When ZrSe2 in bilayer form is calculated with r2SCAN+rVV10, the normal stiffness is 60.1 GPa/nm, the shear stiffness is 17.4 GPa/nm and the gap between the layers' outermost nuclei is 3.06 Å.